{"compound": "4H-carborundum", "method": "WC", "cell volume (8 atoms) [Å³]": 84.06}
{"compound": "LuPaO4", "space_group": "Pmmn", "method": "DFT (r2SCAN)", "unit cell volume [Å³]": 151.4, "number of atoms in the cell": 12, "volume per atom [Å³]": 12.62}
{"compound": "Cs4BeAs2", "space_group": "R-3m", "method": "DFT (r2SCAN)", "unit cell volume (hexagonal axes) [Å³]": 914.8, "number of formula units Z": 3}
{"compound": "TeMoO6", "space_group": "P4/mbm", "method": "DFT (r2SCAN)", "volume of the unit cell (16 atoms) [Å³]": 205.3}
{"compound": "V2ReNi", "space_group": "Fm-3m", "method": "DFT (r2SCAN)", "volume of the unit cell [Å³]": 210.4, "number of formula units Z": 4}
{"compound": "TiAsTe", "space_group": "Immm", "method": "DFT (r2SCAN)", "unit cell volume (Z = 4) [Å³]": 243.5}
{"compound": "molybdenum iron boride (Mo2FeB2)", "space_group": "P4/mbm", "method": "DFT-PBE", "volume of the conventional unit cell [Å³]": 105.1, "number of formula units Z": 2}
{"compound": "TaMnC", "space_group": "P-62m", "method": "DFT-PBEsol", "conventional cell volume (9 atoms) [Å³]": 92.54}
{"compound": "Sr3Pt3In", "space_group": "C2/m", "method": "DFT (r2SCAN)", "conventional cell volume (Z = 4) [Å³]": 732.8}
{"compound": "EuIrGe3", "space_group": "I4mm", "method": "DFT (LDA)", "unit cell volume (Z = 2) [Å³]": 187.6, "volume per atom [Å³]": 18.76}
{"compound": "titanium(II) selenide (TiSe)", "space_group": "Pnma", "method": "DFT-PBEsol", "unit cell volume (8 atoms) [Å³]": 134.6}
{"compound": "IrPtNi2Al4", "space_group": "I4mm", "method": "DFT (LDA)", "cell volume V [Å³]": 203.3, "number of atoms in the cell": 16, "volume per atom [Å³]": 12.70}
{"compound": "stannous oxide (SnO)", "space_group": "I4/m", "method": "r2SCAN+rVV10", "unit-cell volume [Å³]": 339.9, "number of formula units Z": 8}
{"compound": "KBa5Hf4OsTcO18", "space_group": "P2/m", "method": "DFT (r2SCAN)", "cell volume [Å³]": 417.6, "number of atoms in the cell": 30}
{"compound": "chalcopyrite InAlAs2", "method": "HSE06+D3", "conventional cell volume [Å³]": 391.7, "number of formula units Z": 4}
{"compound": "Ag2TeCl6", "space_group": "R-3", "method": "DFT (LDA)", "conventional cell volume (hexagonal axes) [Å³]": 626.9, "number of formula units Z": 3}
{"compound": "Ba9Hf7O21(OH)4", "space_group": "P1", "method": "hybrid DFT (HSE06)", "unit cell volume (45 atoms) [Å³]": 633.6, "volume per atom [Å³]": 14.08}
{"compound": "Hf3AlN", "space_group": "Cmcm", "method": "DFT-PBEsol", "conventional cell volume (Z = 4) [Å³]": 327.0}
{"compound": "ScRh3Ge2", "space_group": "Imma", "method": "DFT (r2SCAN)", "unit cell volume (Z = 4) [Å³]": 391.0}
{"compound": "Zr2VN3", "space_group": "C2/m", "method": "DFT (r2SCAN)", "unit-cell volume [Å³]": 136.0, "number of formula units Z": 2}
{"compound": "Cu2InBTe3Se", "space_group": "P1", "method": "DFT (r2SCAN)", "volume of the unit cell [Å³]": 196.0, "number of atoms in the cell": 8}
{"compound": "Sn4AsTe7", "space_group": "P-3m1", "method": "r2SCAN+rVV10", "unit cell volume (Z = 1) [Å³]": 372.4, "volume per atom [Å³]": 31.03}
{"compound": "CaNi2Ge2", "space_group": "I4/mmm", "method": "LAK", "unit-cell volume [Å³]": 169.8, "number of formula units Z": 2}
{"compound": "Na2Mg3F8", "space_group": "R-3m", "method": "DFT (r2SCAN)", "volume of the unit cell (hexagonal axes) [Å³]": 485.5, "number of formula units Z": 3, "volume per atom [Å³]": 12.45}